Simulation summary

Q: What does r2SCAN give for Pt2AgAu9 (space group P4/mmm)?
A: The formation energy per atom is 0.0 eV atom⁻¹.

Q: What does r2SCAN give for the (10$\bar{1}$0) facet of MnPd$_{5}$ (space group P$\bar{6}$2m) (outermost layer 2 Pd, subsurface MnPd)?
A: The E$_{surf}$ is 1.8 J m-2.

Experiment gives KSCN (Pbcm) a refractive index of 1.66 (at 589 nm).
Task: estimate the r²SCAN shifted to the HSE06 gap result for orthorhombic KSCN.
Answer: static index of refraction (electronic only) 1.77, ε$_{inf}$ 3.14, n at 589 nm 1.81, static electronic birefringence 0.322, optical anisotropy Δn (589 nm) 0.358 and V$_{d}$ 27

Task: estimate the PBEsol result for VPbO2 (space group R-3m) (+1% uniaxial strain along [11-20]) (remark: without LO-TO splitting).
Answer: highest Γ-point phonon frequency 479 cm⁻¹

Q: What does r2SCAN give for TiNiCu$_{2}$ (space group P2$_{1}$/m) (biaxially strained by -1% in the (001) plane)?
A: The theoretical band gap E$_{g}$ is 0.0 eV.

Task: estimate the PBEsol result for LaZnSi2 (space group P21/m).
Answer: theoretical band gap E$_{g}$ 0.0 eV

Q: What does HSE06 give for Sr$_{7}$Zr(BO$_{3}$)$_{6}$ (space group R$\bar{3}$)?
A: The theoretical minimum direct band gap is 5.89 eV and the theoretical energy gap including spin-orbit interaction is 5.86 eV.

Q: What does HSE06 give for In$_{2}$Ga$_{2}$AsP$_{3}$ (space group P3m1) (lattice fixed to that of In$_{2}$Al$_{2}$AsP$_{3}$)?
A: The lowest zone-center optical phonon frequency (negative if imaginary) is 45.17 cm⁻¹.